Computed values

Formula; Space group; Method; Volume [Å³ per atom]
orthorhombic AlCdSbTe; Pca2_1, orthorhombic; r²SCANh; 31.8